DFT results

Formula  Symmetry  Case  Functional  Result
C22H8S6  P-1  -  HSE06+D3  calculated band gap 1.6 eV
MgSrZn10  Pmmm, #47  -  DFT (r2SCAN)  occupation n_3d per Zn atom 10; centre of gravity of the occupied Zn 3d states with respect to the Fermi energy -7.75 eV
In3Pt2Ti3  P-62m, #189  -  DFT (r2SCAN)  volume scaling exponent of the magnetic moment 1.43; K 133 GPa
C24H22CuN4O8  P-1  -  hybrid DFT (HSE06)  magnitude of the largest Cu magnetic moment within atomic spheres 0.72 Bohr magnetons
Sr3Zn4Si4  Immm  -  DFT (r2SCAN)  N(EF) 0.29 per eV per atom
V6AlGe  Pm-3  -  DFT (r2SCAN)  V local moment 0.29 Bohr magnetons
SnSe (tin selenide)  -  2D slab  HSE06@PBE  CBM depth below vacuum 3.2 eV
BaCr2O8Sc  P-3m1, #164  -  r2SCAN+U  heat of formation -2.5 eV per atom